ZnIn₂Te₂S₂ (P1, triclinic) was studied in r²SCAN+rVV10, where its shortest Zn–S distance equals 2.34 angstrom, its shortest In–S distance equals 2.49 angstrom and its shortest Zn–Te distance equals 2.64 angstrom. Within r²SCAN, Ba₂SrCu₂HgO₆ (P4/mmm, tetragonal) is found to have a shortest Cu–O distance of 1.95 angstrom, a shortest Hg–O distance of 1.98 angstrom, a shortest Sr–O distance of 2.60 angstrom and a shortest Ba–O distance of 2.71 angstrom. Within r²SCAN, KCd(CO₃)₂ (C2/c, monoclinic) is found to have a shortest C–O distance of 1.27 angstrom, a shortest Cd–O distance of 2.25 angstrom and a shortest K–O distance of 2.67 angstrom. CuCd2(PO4)2 (P-1) was studied in r²SCAN, where its shortest P–O distance equals 1.53 angstrom, its shortest Cu–O distance equals 1.92 angstrom and its shortest Cd–O distance equals 2.25 angstrom. YScZr₂Sb₂ (yttrium scandium zirconium antimonide) (I4mm, tetragonal) was studied in r²SCAN, where its distance between nearest zirconium atoms equals 2.99 angstrom, its shortest Y–Sb distance equals 3.04 angstrom and its shortest Sc–Sb distance equals 3.05 angstrom. Within r²SCAN, cubic GaMo₄S₈ is found to have a shortest Ga–S distance of 2.29 angstrom and a shortest Mo–S distance of 2.34 angstrom. T1-phase NaNbO₃ was studied in r²SCAN, where its shortest Nb–O distance equals 1.98 angstrom and its shortest Na–O distance equals 2.37 angstrom. Within r²SCAN+U, Na₂FeIrO₆ (sodium iron iridium oxide) (Cm, monoclinic) is found to have a shortest Ir–O distance of 1.88 angstrom, a shortest Fe–O distance of 1.95 angstrom and a shortest Na–O distance of 2.29 angstrom. HgIn₄Te₂Se (P2/m, monoclinic) was studied in r²SCAN+rVV10, where its shortest In–Se distance equals 2.90 angstrom, its shortest Hg–In distance equals 2.93 angstrom and its shortest In–Te distance equals 3.10 angstrom. NaBiCu₂O₄ (sodium bismuth copper oxide) (P4/nmm, tetragonal) was studied in r²SCAN, where its shortest Cu–O distance equals 1.94 angstrom, its shortest Bi–O distance equals 2.17 angstrom and its shortest Na–O distance equals 2.27 angstrom. NiPd₁₂Au₆ intermetallic (R-3, rhombohedral) was studied in r²SCAN, where its shortest Ni–Pd distance equals 2.73 angstrom, its distance between nearest palladium atoms equals 2.73 angstrom and its shortest Pd–Au distance equals 2.79 angstrom. Within r²SCAN, La₃BO₃N₂ (Pnma, orthorhombic) is found to have a shortest B–O distance of 1.44 angstrom, a shortest B–N distance of 1.45 angstrom and a shortest La–O distance of 2.29 angstrom. Ho₄Ni₂InGe₄ (holmium nickel indium germanide) (C2/m, monoclinic) was studied in r²SCAN, where its shortest Ni–Ge distance equals 2.36 angstrom, its shortest In–Ge distance equals 2.83 angstrom and its shortest Ho–Ge distance equals 2.89 angstrom. Within r²SCAN, Ba₂CaAu₄Ge₃ (barium calcium gold germanide) (P-4m2, tetragonal) is found to have a shortest Au–Ge distance of 2.59 angstrom, a shortest Ca–Au distance of 2.89 angstrom and a shortest Ba–Au distance of 3.47 angstrom. Y₆RhP₂Se₃ (C2/m, monoclinic) was studied in r²SCAN, where its shortest Y–Rh distance equals 2.76 angstrom, its shortest Y–P distance equals 2.78 angstrom and its shortest Y–Se distance equals 2.93 angstrom. Within r²SCAN, CeRuAsO (P4/nmm, tetragonal) is found to have a shortest Ce–O distance of 2.36 angstrom and a shortest Ru–As distance of 2.41 angstrom. C₁₃H₁₅Cl₂NO₃Ru (P-1, triclinic) was studied in r²SCAN+rVV10, where its shortest Ru–C distance equals 2.16 angstrom. Within r²SCAN, SrNiHf₂N₄ (strontium nickel hafnium nitride) (Cmcm, orthorhombic) is found to have a shortest Ni–N distance of 1.92 angstrom, a shortest Hf–N distance of 2.12 angstrom and a shortest Sr–N distance of 2.57 angstrom. Ti₂Se (titanium selenide) (Pnma, orthorhombic) was studied in r²SCAN, where its shortest Ti–Se distance equals 2.52 angstrom. Ag5Zn3 (P4/mmm) was studied in r²SCAN, where its shortest Ag–Zn distance equals 2.72 angstrom. LaAgSn (P-6m2) was studied in r²SCAN, where its shortest Ag–Sn distance equals 2.78 angstrom and its shortest La–Ag distance equals 3.43 angstrom. α′H-Ca₂SiO₄ was studied in r²SCAN, where its shortest Si–O distance equals 1.62 angstrom and its shortest Ca–O distance equals 2.26 angstrom. Nd3Si2S8I (C2/c) was studied in r²SCAN, where its shortest Si–S distance equals 2.11 angstrom, its shortest Nd–S distance equals 2.90 angstrom and its shortest Nd–I distance equals 3.26 angstrom. Within r²SCAN, LaIr₂B₂C (I4/mmm, tetragonal) is found to have a shortest B–C distance of 1.52 angstrom, a shortest Ir–B distance of 2.23 angstrom and a shortest La–C distance of 2.74 angstrom. Within r²SCAN+rVV10, Rb₂H₄TeO₆ (C2/c, monoclinic) is found to have a shortest H–O distance of 1.00 angstrom, a shortest Te–O distance of 1.87 angstrom and a shortest Rb–O distance of 2.85 angstrom. Mg₃Ag₁₂In intermetallic (P4/mmm, tetragonal) was studied in r²SCAN, where its distance between nearest silver atoms equals 2.90 angstrom, its shortest Mg–Ag distance equals 2.90 angstrom and its shortest Ag–In distance equals 2.93 angstrom. C₁₂H₁₂CuN₂O₆ (Cc, monoclinic) was studied in r²SCAN+rVV10, where its shortest H–O distance equals 0.96 angstrom, its shortest H–C distance equals 1.08 angstrom, its shortest C–O distance equals 1.24 angstrom, its shortest N–C distance equals 1.34 angstrom, its distance between nearest carbon atoms equals 1.38 angstrom and its shortest Cu–O distance equals 1.96 angstrom.